Calculated properties

TeF4 (C2/c) by r2SCAN+rVV10 => cell volume V 315.4 Å³, number of atoms in the cell 20, volume per atom 15.77 Å³
AgAu4Pd intermetallic (No. 187) by PBEsol => cell volume V 101.9 Å³, number of formula units Z 1